{"compound": "Cd3 Mg1 Se2 Te2", "space_group": "No. 156", "method": "SevenNet-0 (machine-learned potential)", "conventional cell volume [Å³]": 258.2, "number of formula units Z": 1, "volume per atom [Å³]": 32.27}
{"compound": "Cl2 Cu3 Se1", "space_group": "No. 44", "method": "r²SCAN", "unit-cell volume [Å³]": 238.0, "number of formula units Z": 2}
{"compound": "Lu1 Pa1 Tc2", "space_group": "No. 225", "method": "GGA-PBEsol", "conventional cell volume (Z = 4) [Å³]": 299.8}
{"compound": "cubic spinel zinc gallate", "method": "r²SCAN+D3(BJ)", "cell volume V [Å³]": 572.9, "number of formula units Z": 8}
{"compound": "NdRe2Fe10", "space_group": "Immm", "method": "GGA-PBE", "volume of the conventional unit cell [Å³]": 348.1, "number of formula units Z": 2}
{"compound": "B2 Pt8 Zn1", "space_group": "No. 12", "method": "r²SCAN", "conventional cell volume [Å³]": 305.6, "number of formula units Z": 2}
{"compound": "NdHBr2", "space_group": "P63/mmc", "method": "r²SCAN+rVV10", "unit cell volume (8 atoms) [Å³]": 191.9}
{"compound": "Br8 Co2 Ir1", "space_group": "No. 2", "method": "r²SCAN+U+rVV10", "cell volume V (11 atoms) [Å³]": 287.1, "volume per atom [Å³]": 26.10}
{"compound": "Cu2 Hg1 Pb1 S2 Te2", "space_group": "No. 42", "method": "PET-MAD-S 1.6 (machine-learned potential)", "conventional cell volume [Å³]": 849.3, "number of atoms in the cell": 32, "volume per atom [Å³]": 26.54}
{"compound": "Pt10SiGe", "space_group": "P-1", "method": "MACE-MPA-0 (machine-learned potential)", "unit cell volume [Å³]": 186.5, "number of formula units Z": 1, "volume per atom [Å³]": 15.55}
{"compound": "F3 La3 N2", "space_group": "No. 12", "method": "r²SCANh", "unit cell volume [Å³]": 601.3, "number of atoms in the cell": 32}
{"compound": "Sr2Ge3Al5", "space_group": "P-4m2", "method": "r²SCAN+rVV10", "unit cell volume (Z = 1) [Å³]": 220.8}
{"compound": "Hg4P6N12S", "space_group": "I-43m", "method": "r²SCAN", "volume of the conventional unit cell [Å³]": 619.8, "number of formula units Z": 2, "volume per atom [Å³]": 13.47}
{"compound": "potassium zinc cyanide", "space_group": "No. 227", "method": "revTPSS", "unit cell volume [Å³]": 2042, "number of atoms in the cell": 88, "volume per atom [Å³]": 23.20}
{"compound": "F4 In2 Sn1", "space_group": "No. 139", "method": "vdW-DF-cx", "volume of the unit cell [Å³]": 262.8, "number of formula units Z": 2}
{"compound": "Ba2 Cu1 Li1", "space_group": "No. 123", "method": "DFT-LDA", "unit cell volume [Å³]": 128.7, "number of formula units Z": 1}
{"compound": "ordered Cs₁.₅K₀.₅ZnH₄", "space_group": "No. 164", "method": "r²SCAN", "unit-cell volume (14 atoms) [Å³]": 288.8}
{"compound": "Ba2Sr2P2O", "space_group": "I4/mmm", "method": "SevenNet-0+D3(BJ) (machine-learned potential)", "unit cell volume (Z = 2) [Å³]": 388.9, "volume per atom [Å³]": 27.78}
{"compound": "Br4 In1 K1 Rb2", "space_group": "No. 10", "method": "r²SCAN+rVV10", "conventional cell volume (8 atoms) [Å³]": 301.0}
{"compound": "WTiC2", "space_group": "R-3m", "method": "GGA-PBE", "volume of the unit cell (hexagonal axes) [Å³]": 123.4, "number of formula units Z": 3}
{"compound": "cesium magnesium fluoride", "space_group": "No. 221", "method": "GGA-PBEsol", "volume of the conventional unit cell [Å³]": 72.70, "number of formula units Z": 1, "volume per atom [Å³]": 14.54}
{"compound": "O1 Sb3 Se3", "space_group": "No. 176", "method": "r²SCAN", "unit-cell volume (14 atoms) [Å³]": 371.8}
{"compound": "Mn3NiSn2O8", "space_group": "Imma", "method": "PBE+U", "unit-cell volume [Å³]": 710.1, "number of atoms in the cell": 56}
{"compound": "S1 Se1 Sn1", "space_group": "No. 187", "method": "PBE+D3(BJ)", "unit cell volume (6 atoms) [Å³]": 137.1}